## GaMnNb (I4mm)
r²SCAN results
remark: doubtful: it relaxed to a cell whose proportions differ from the given one's by over 8%; another spin order may be lower
magnetic moment: 1.50 μB/formula unit

## ZnVSF5 (P-1)
r²SCAN results
magnetic moment: 0.00 μB/formula unit

## Mo2WO7 (P63)
r²SCAN+rVV10 results
net magnetic moment per f.u.: 0.00 μB

## Ti3Co2Cu (P-3m1)
GGA-PBEsol results
remark: another spin order may be lower
total spin moment: 0.84 μB per formula unit

## zinc selenite (P21/c)
GGA-PBEsol results
net magnetic moment: 0.00 μB per formula unit

## V4MgS8 (P-1)
r²SCAN results
net moment per formula unit: 6.00 μB

## AlB2-type chromium diboride
SCAN results
remark: in its own antiferromagnetic order
magnetic moment: 0.00 μB per formula unit

## BaLiAs (P-6m2)
r²SCAN+rVV10 results
total magnetic moment per formula unit: 0.00 μB

## PtThSi (I41md)
r²SCAN results
magnetic moment: 0.00 μB per formula unit

## Ba3MgTe2S3 (P63/mcm)
r²SCAN+rVV10 results
net magnetic moment: 0.00 μB per formula unit

## Be2VC2 (P-3m1)
r²SCAN results
total spin moment: 0.00 μB per formula unit

## Sn2MgBaO6 (P4/mmm)
r²SCAN results
total spin moment: 0.00 μB per formula unit